Sr$_{2}$P$_{7}$I (space group P2$_{1}$3)
functional: r2SCAN and r2SCAN+rVV10
electronic permittivity: 6.51
ionic permittivity: 5.45
refractive index: 2.55
birefringence: 0.000
reflectance below the gap: 0.191
electronic polarisability: 38.1 Å³ per formula unit

Gd$_{3}$CdAlS$_{7}$ (space group P6$_{3}$)
functional: HSE06
electronic permittivity: 6.27
refractive index: 2.50
birefringence: 0.024
reflectance below the gap: 0.184
electronic polarisability: 39.7 Å³ per formula unit

Ca$_{2}$AgSbS$_{4}$ (space group Fmm2)
functional: r²SCAN
remark: has imaginary modes
electronic permittivity: 8.03
refractive index: 2.83
birefringence: 0.260
reflectance below the gap: 0.229
electronic polarisability: 30.6 Å³ per formula unit
highest polar longitudinal frequency: 324 cm-1

ScVO$_{2}$(SeO$_{3}$)$_{2}$ (space group P2$_{1}$/c)
functional: HSE06
electronic permittivity: 3.62
refractive index: 1.90
birefringence: 0.093
reflectance below the gap: 0.097
electronic polarisability: 18.1 Å³ per formula unit

SrMgP$_{3}$O$_{2}$N$_{5}$ (space group P2$_{1}$/c)
functional: HSE06
electronic permittivity: 3.47
refractive index: 1.86
birefringence: 0.053
reflectance below the gap: 0.091
electronic polarisability: 15.2 Å³ per formula unit

Ba$_{3}$Sr$_{2}$CaTe$_{6}$ (space group C2/m)
functional: r2SCAN and r2SCAN+rVV10
electronic permittivity: 5.51
ionic permittivity: 5.55
refractive index: 2.35
birefringence: 0.011
reflectance below the gap: 0.162
electronic polarisability: 67.3 Å³ per formula unit

BaAgScSeS$_{2}$ (space group Cmcm)
functional: HSE06
electronic permittivity: 6.34
refractive index: 2.52
birefringence: 0.224
reflectance below the gap: 0.186
electronic polarisability: 22.0 Å³ per formula unit

Ba$_{3}$Hf$_{2}$ZrO$_{9}$ (space group P$\bar{3}$m1)
functional: HSE06
electronic permittivity: 4.16
refractive index: 2.04
birefringence: 0.000
reflectance below the gap: 0.117
electronic polarisability: 27.0 Å³ per formula unit

K$_{2}$Zr$_{3}$OF$_{12}$ (space group R$\bar{3}$m)
functional: r²SCAN
electronic permittivity: 2.49
ionic permittivity: 7.29
refractive index: 1.58
birefringence: 0.030
reflectance below the gap: 0.050
electronic polarisability: 19.5 Å³ per formula unit

C$_{7}$H$_{14}$O$_{2}$Cl$_{2}$ (space group P1)
functional: HSE06
electronic permittivity: 2.42
refractive index: 1.56
birefringence: 0.063
reflectance below the gap: 0.047
electronic polarisability: 17.8 Å³ per formula unit

CdZnS$_{2}$ (space group I$\bar{4}$2d)
functional: HSE06
electronic permittivity: 5.18
refractive index: 2.28
birefringence: 0.019
reflectance below the gap: 0.152
electronic polarisability: 12.4 Å³ per formula unit

Sr$_{7}$CaRh$_{2}$O$_{12}$ (space group R32)
functional: PBEsol+U
electronic permittivity: 6.34
ionic permittivity: 10.4
refractive index: 2.52
birefringence: 0.108
reflectance below the gap: 0.186
electronic polarisability: 47.5 Å³ per formula unit